Calculated properties

La2Ru2Zn (space group Immm) was studied in PBEsol+DMFT, where its electronic heat capacity coefficient γ equals 11.515 mJ/(mol K²).
Within PBEsol+DMFT, Cr5Ge3C (space group P63/mcm) (-1.2% uniaxial strain along [0001]) is found to have an electronic heat capacity coefficient γ of 46.998 mJ/(mol K²).